compound & space group & theory & result \\
\hline
CsSi3As3 & Pmn21 & HSE06 hybrid DFT & theoretical bandgap energy 1.30 eV \\
Sr₂PdO₃(001) (Immm)/MoO₃(100) (Pnma) interface & - & r2SCAN+rVV10 & ideal work of separation (W_sep) 0.884 J m-2; shortest film–substrate distance 2.55 Å; interfacial dipole -3.64 eV \\